Simulation summary

Q: What does rev-vdW-DF2 give for the lithium tin phosphide LiSnP (P3m1)?
A: The volume of the unit cell is 67.54 Å³ and the number of atoms in the cell is 3.

Task: estimate the r²SCAN+rVV10 result for Hf2Ti3Ge4 (P21/c).
Answer: unit cell volume 299.3 Å³ and number of atoms in the cell 18

Q: What does r²SCAN+U give for the iron tungsten fluoride FeWF<sub>6</sub> (P-1)?
A: The volume of the unit cell (Z = 1) is 111.0 Å³.

Q: What does DFT (PBEsol) give for SiC3 (P31m)?
A: The unit cell volume is 95.71 Å³ and the number of formula units Z is 3.

Q: What does DFT (PBEsol) give for Zn2Al2O5 (P63/mmc)?
A: The volume of the unit cell is 184.1 Å³ and the number of formula units Z is 2.

Task: estimate the DFT (r2SCAN) result for the Zr-Bi compound Zr<sub>5</sub>Bi (Cmmm).
Answer: volume of the conventional unit cell 279.8 Å³, number of atoms in the cell 12 and volume per atom 23.32 Å³

Q: What does DFT (PBE) give for the palladium selenide Pd<sub>7</sub>Se<sub>2</sub> (P2<sub>1</sub>/c)?
A: The unit cell volume (18 atoms) is 290.7 Å³ and the volume per atom is 16.15 Å³.

Q: What does PBE+D3(BJ) give for Sn2S3Se (P3m1)?
A: The cell volume V (6 atoms) is 140.3 Å³ and the volume per atom is 23.39 Å³.